Within r²SCAN+rVV10, K8I4BrCl3 in R-3m, No. 166 is found to have an electrons per atom (filled shells, Cl 3p) of 5.8 and a band centre from the valence band top (filled shells, Cl 3p) of -1.78 eV.